r2SCAN with spin–orbit coupling predicts that AlB2-type zirconium boride (remark: The undoped crystal's own electrons and holes change the coefficient by 10 μV/K or more up to 10²¹ per cm³ at 300 K, up to 10²¹ at 600 K and up to 10²¹ at 900 K, and the second set's often at heavier doping and lower temperature too. Those values, of which some even have their sign reversed, hang on the overlap, and on giving electrons and holes the same relaxation time. r2SCAN can close a real gap. HSE06 gives these bands no gap) has a undoped Seebeck coefficient (300 K) of -11 μV/K, a undoped Seebeck coefficient (600 K) of -23 μV/K and a undoped Seebeck coefficient (900 K) of -33 μV/K.

r2SCAN+U predicts that TiMnO4 (P2/c, #13) has a net magnetic moment of 0.00 μB per atom.

r2SCAN gives SrFeSn3 (I4mm) a colour CIELAB (L*) of 80, a colour CIELAB (a*) of -1, a colour CIELAB (b*) of 1 and a colour CIELAB (C*) of 1.

r2SCAN predicts that Sn2Ca6O (Fm-3m, #225) has a bulk modulus of 44 GPa.

HSE06 predicts that La3LiSiS7 (P6_3, #173) has a calculated least direct gap of 2.94 eV and a calculated band gap with spin-orbit coupling of 2.77 eV.

r2SCAN predicts that K2Li2PdO4 (C2/m) has a mean Bader basin volume (K) of 17.0 Å³, a mean Bader basin volume (Li) of 2.6 Å³, a mean Bader basin volume (Pd) of 11.7 Å³ and a mean Bader basin volume (O) of 14.1 Å³.

r2SCAN+D3(BJ) gives a nanosheet of TaZr2Se6 (C2/m, #12) (2 monolayers) a cleavage energy of 0.38 J/m².

GW (G₀W₀@HSE06) predicts that CaAsP2 (P-1, #2) has a calculated band gap of 0.56 eV.